Computed values

Formula, Space group, System, Method, Remark, Result
Ag2PtI3Br, Amm2, -, LDA, -, volume per atom 28.2 Å³ per atom
Pd14InTe, P4/mmm, -, r2SCAN, -, unscreened Drude plasma energy 3.39 eV; lowest bare plasma energy over all polarisations 3.27 eV; plasmonic figure of merit −ε′/ε″ at 633 nm 0.57; α_s (opaque sample) 32 %; light transmittance τ_v of a 10 nm layer 24 %; hyperbolic bandwidth 0.00 eV
Cs3In5Ga4, I-4m2, -, r2SCAN, -, avg. Bader charge (Cs) 0.69 e; avg. Bader charge (In) -0.13 e; avg. Bader charge (Ga) -0.35 e
hcp Au, -, uniaxial [11-20] strain of +1%, r2SCAN, "doubtful: the k-mesh, or the interpolation on it, may be too coarse", elastic strain energy 0.798 meV/atom; uniaxial stress (tension positive) 1.332 GPa
Hf4BN2, R-3m, -, r2SCAN, -, ΔE_f -1.32 eV/atom
CsLiNiF6, P312, in the CsLiPdF6 lattice, r2SCAN, -, minimum optical phonon frequency ω_min at the Γ point (imaginary modes negative) 44.66 cm⁻¹
trirutile Fe2TeO6, -, -, r2SCAN+U, -, highest phonon frequency ω_max 765 cm⁻¹; ⟨ω_ph⟩ 392 cm⁻¹; Debye temperature from the mean phonon frequency 752 K; largest gap in the vibrational density of states (VDOS) 0 cm⁻¹; zero-point energy 72.9 meV/atom; isochoric specific heat capacity (298 K) 0.492 J g⁻¹ K⁻¹
Cs4LiAg3Ti2Te8, C2, -, HSE06, -, calculated energy band gap 1.73 eV
Y2CF2, P63mc, temperature: 300, r2SCAN, -, "phonon thermal conductivity κ_ph in the direction where it is highest, from the Boltzmann equation with r2SCAN at 300 K 6.69 W/m·K; mean κ_lat at 300 K with no phonon–isotope scattering (r2SCAN phonon BTE) 5.05 W/m·K; r2SCAN BTE 4ph share of heat-carrying phonon scattering at T = 300 K 7.9 %; r2SCAN BTE mean free path Λ_50 at 50% thermal conductivity accumulation at 300 K 10.2 nm; aa component of the lattice thermal conductivity tensor at 300 K (BTE with r2SCAN force constants) 6.69 W/m·K; lattice thermal cond. κ_latt ∥ b (T = 300 K, r2SCAN, Boltzmann eq.) 6.69 W/m·K"
HfCoP, Pnma, -, r2SCAN + SOC, "The undoped crystal's own electrons and holes change the coefficient by 10 μV/K or more up to 10²¹ per cm³ at 300 K, up to 10²¹ at 600 K and up to 10²¹ at 900 K, and the second set's often at heavier doping and lower temperature too. Those values, of which some even have their sign reversed, hang on the overlap, and on giving electrons and holes the same relaxation time. r2SCAN can close a real gap. HSE06 gives these bands no gap", undoped Seebeck coefficient α at 300 K (scattering rate ∝ DOS) -36 μV/K; undoped Seebeck coefficient α at 600 K (scattering rate ∝ DOS) -50 μV/K; undoped Seebeck coefficient α at 900 K (scattering rate ∝ DOS) -44 μV/K
CuLi2IrH6, P-3m1, in the NaLi2IrH6 lattice, HSE06, -, calculated energy band gap 3.28 eV
TiTa3Nb, C2/m, "(010) slab, terminated by TiTa3Nb over TiTa3Nb", r2SCAN, -, average surface stress (f_xx + f_yy)/2 (positive in tension) 2.1 N/m
Na2PtS3, C2/m, -, HSE06, -, calculated energy band gap 2.02 eV
Mg2Ti3Pd23, R-3m, -, r2SCAN, -, density 10.49 g cm⁻³; formation energy with respect to competing phases 18 meV/atom; atomization energy per atom 4.43 eV/atom; N(E_F) 0.73 per eV per atom
K2MoO3S, P-1, "substitutional selenium on the sulfur site, 1/4 substitution", DD-RSH-CAM, -, calculated largest energy gap near the Fermi level 5.684 eV; calculated energy separation between the highest filled and lowest empty states 5.684 eV
NbAs, I4_1md, (100) plane strained biaxially by +2.4%, BLYP, -, minimum optical phonon frequency ω_min at the Γ point (imaginary modes negative) 125.4 cm⁻¹
2H-CuAlO2, -, "(10-10) slab, terminated by CuO2 over 2 Al, from the bulk band edges", r2SCAN, -, surface electron affinity 3.00 eV
C11H17Br2InN4OS, P-1, -, r2SCAN+rVV10, -, magnitude of C_Q(O) 10.8 MHz; frequency of the uppermost O NQR line 2.98 MHz; principal component of the electric field gradient at the sulfur site 18.4 ×10²¹ V/m²; asymmetry parameter η of the S EFG tensor 0.39; magnitude of C_Q(S) 30.8 MHz; frequency of the uppermost S NQR line 15.8 MHz
LiUI4Br2, C2/m, -, r2SCAN+rVV10 shifted to the HSE06 gap, -, calculated absorption edge offset above E_g 0.11 eV; optical absorption edge at 10 μm⁻¹ (direct transitions only) 2.42 eV; direct contribution to the absorption coefficient at 589 nm 3.8 per μm; theoretical maximum power conversion efficiency of a 0.5 μm thick solar cell from direct absorption 20.7 %
Ni4AuAl5, P4/mmm, -, r2SCAN, -, g(E_F) 0.34 per eV per atom
Be2GeSiAs4, I-4, -, r2SCAN, -, effective mass of electrons 0.34 m0
K3ScCr2Se6, C2/m, -, r2SCAN, -, Cr magnetic moment 2.99 μ_B
Ge2SiSe6, C2/c, -, r2SCAN+rVV10, -, C11 45.0 GPa; C12 23.1 GPa; C13 14.1 GPa; C22 29.6 GPa; C23 14.5 GPa; C33 36.3 GPa
Sr2BiCl2, I4/mmm, -, r2SCAN, -, minimum optical phonon frequency ω_min at the Γ point (imaginary modes negative) 40.58 cm⁻¹